- EuFe2As2 (space group I4/mmm): DFT (r2SCAN) average Eu vibrational frequency ωav 73 1/cm, average Fe vibrational frequency ωav 190 1/cm, average As vibrational frequency ωav 161 1/cm
- Sr2AlWO6 (space group I4/mmm): r2SCAN+U maximum integrated spin magnetization within an atomic sphere 0.41 μB
- YMg4Ag2 (space group P42/mnm): DFT (r2SCAN) volume-specific absorption cross-section σ_abs/V of a small sphere in H₂O (400–700 nm) 20 μm²/μm³, volume-specific absorption cross-section σ_abs/V of a small sphere in H₂O (700–1350 nm) 3.8 μm²/μm³
- SrMnNiAs₂ (space group I4̄m2), substitutional iron impurity at the manganese site, site fraction 1/5: PBEsol+DMFT largest persistent d-electron local moment in the paramagnet 3.114 μB, largest instantaneous d-shell magnetic moment 3.382 μB